{"formula": "PtCo2Ni", "sg": "P3m1", "xc": "DFT (LDA)", "remark": "another spin order may be lower", "magnetic moment [μB per formula unit]": 4.26}
{"formula": "cubic Ce₄As₃", "sg": "I-43d", "xc": "r2SCAN+rVV10", "magnetic moment [μB per formula unit]": 6.68}
{"formula": "CdGaSbS", "sg": "R3m", "xc": "DFT (r2SCAN)", "magnetic moment [μB per formula unit]": 0.00}
{"formula": "tetragonal Ni₄Pd₃Fe", "sg": "I4/mmm", "xc": "rVV10", "remark": "another spin order may be lower", "magnetic moment [μB per formula unit]": 6.58}
{"formula": "β-AuTi₃", "xc": "DFT-PBEsol", "magnetic moment [μB per formula unit]": 0.00}
{"formula": "orthorhombic VTiO₄", "sg": "Pmc2₁", "xc": "DFT-PBEsol", "remark": "other calculations of this phase find no net moment", "magnetic moment [μB per formula unit]": 1.00}
{"formula": "trigonal manganese chloride", "sg": "P-3m1", "xc": "r2SCAN+rVV10", "remark": "not the ground state", "magnetic moment [μB per formula unit]": 5.00}
{"formula": "monoclinic ZrSmF₇", "sg": "P2₁/c", "xc": "DFT (r2SCAN)", "remark": "4f moments left out", "magnetic moment [μB per formula unit]": 0.00}
{"formula": "MnO", "sg": "P42/mnm", "xc": "DFT (r2SCAN)", "magnetic moment [μB per formula unit]": 0.00}
{"formula": "Ba7Ir6O19", "sg": "C2/m", "xc": "DFT (r2SCAN)", "magnetic moment [μB per formula unit]": 0.00}
{"formula": "La2O2I", "sg": "P4/nmm", "xc": "r2SCAN+rVV10", "magnetic moment [μB per formula unit]": 0.00}
{"formula": "tetragonal MnN₂H₄", "sg": "P4₂/nmc", "xc": "r2SCAN+U+rVV10", "magnetic moment [μB per formula unit]": 0.00}